DFT results

K3ScIn2O6 (space group C2/m) / DFT (r2SCAN) / energy above hull (E_hull): 21 meV per atom / energy of cohesion: 4.57 eV atom⁻¹ / density: 4.74 g/cm³
Rb6AtCl5 (space group C2/m) / r2SCAN+rVV10 / energy above hull (E_hull): 26 meV per atom / density: 3.30 g/cm³ / formation enthalpy with spin-orbit coupling: -2.108 eV atom⁻¹
HfIrCuSn (space group F-43m) / DFT (r2SCAN) / energy above hull (E_hull): 103 meV per atom / energy of cohesion: 5.65 eV atom⁻¹ / density: 13.78 g/cm³ / formation enthalpy with spin-orbit coupling: -0.489 eV atom⁻¹
C12H5Cl5 (space group P-1) / r2SCAN+rVV10 / energy above hull (E_hull): 226 meV per atom / energy of cohesion: 5.10 eV atom⁻¹ / density: 1.78 g/cm³
K3PdH5 (space group P4/mbm) / DFT (r2SCAN) / energy above hull (E_hull): 0.0 meV per atom / energy of cohesion: 2.38 eV atom⁻¹ / density: 2.43 g/cm³
V2MoSe4S2 (space group P3m1) / r2SCAN+rVV10 / energy above hull (E_hull): 35 meV per atom / energy of cohesion: 4.52 eV atom⁻¹ / density: 5.27 g/cm³
K3Eu(PO4)2 (space group P21/m) / DFT (r2SCAN) / energy above hull (E_hull): 0.0 meV per atom / energy of cohesion: 5.14 eV atom⁻¹ / density: 3.84 g/cm³
Na2Np2O7 (space group P21/c) / DFT (r2SCAN) / energy above hull (E_hull): 0.0 meV per atom / energy of cohesion: 5.63 eV atom⁻¹ / density: 6.63 g/cm³ / formation enthalpy with spin-orbit coupling: -2.871 eV atom⁻¹ [expt.: Na2Np2O7 (phase not stated): formation enthalpy -2894 kJ/mol (298.15 K)]